| compound | space group | functional | volume of the unit cell [Å³] | number of atoms in the cell |
|---|---|---|---|---|
| Hg2ZnSe3 | P3m1, trigonal | Stillinger-Weber (force field) | 314.0 | 12 |